Within r2SCAN+rVV10, BaBi2O6 in P-31m is found to have a lowest optical vibration at Γ of 89 cm⁻¹ and a highest vibration at Γ, with the longitudinal shift of 579 cm⁻¹.
MgNiGe₂O₆ in C2/c, no. 15 was studied in r2SCAN+U, where its lowest optical vibration at Γ equals 120 cm⁻¹.
Li₄Ni₃Sn(PO₄)₄ in Pm, no. 6 was studied in r2SCAN+U, where its lowest optical vibration at Γ equals 79 cm⁻¹.
Within DFT (r2SCAN), orthorhombic bismuth metasilicate in Cmc2₁, no. 36 is found to have a lowest optical vibration at Γ of 55 cm⁻¹ and a highest vibration at Γ, without the longitudinal shift of 1031 cm⁻¹.